Simulation summary

Calculations on In5GaP4Sb2 (space group C222) (+0.5% uniaxial strain along [010]) with PBEsol yield a strain energy per atom of 0.106 meV atom⁻¹ and a uniaxial stress (tension positive) of 0.255 GPa.
With HSE06 + spin-orbit coupling, we obtain for Bi4As2S3 (space group P-3m1, No. 164) a Seebeck coefficient S of the undoped material at 300 K of 94 uV/K and a Seebeck coefficient S of the undoped material at 600 K of 62 uV/K.